Calculated properties

Formula; Symmetry; Theory; Electronic heat capacity coefficient γ [mJ/(mol K²)]
Ag3 Cu1 Ru2; Amm2; PBEsol+DMFT; 44.922